r²SCAN run on La5AlTe4 [#87] finished: formation enthalpy = -1.55 eV atom⁻¹
r²SCAN+rVV10 run on C10H8Cl2I2N2Pt [C2/c] finished: formation enthalpy = -0.06 eV atom⁻¹
r²SCAN+U run on MgNiF5 [#15] finished: formation enthalpy = -2.66 eV atom⁻¹
r²SCAN run on Hf16F [#164], ISPIN = 1 finished: formation enthalpy = -0.23 eV atom⁻¹
DFT-LDA run on Hf2SiAs3 [#115] (remark: doubtful: it includes the strain energy of another functional's geometry) finished: formation enthalpy = -0.81 eV atom⁻¹
r²SCAN run on TiMo6Se8 [#2] finished: formation enthalpy = -0.73 eV atom⁻¹
MACE-MPA-0 (machine-learned potential) run on TaNb2N [C2/m] finished: formation enthalpy = -0.61 eV atom⁻¹
r²SCAN run on NbPd5As [#123] finished: formation enthalpy = -0.37 eV atom⁻¹
SOGGA run on Pb4SiGe3 [Pmm2] (remark: doubtful: it relaxed to a cell whose proportions differ from the given one's by over 8%) finished: formation enthalpy = 0.27 eV atom⁻¹
PET-MAD-S 1.6 (machine-learned potential) run on BeHgS2 [#26] finished: formation enthalpy = -0.70 eV atom⁻¹
SOGGA11 run on CuAuSn [R-3m] finished: formation enthalpy = -0.09 eV atom⁻¹
LDA+SOC run on Sc2ZrNbGe2 [P-4m2] (remark: doubtful: it includes the strain energy of another functional's geometry) finished: formation enthalpy = -0.70 eV atom⁻¹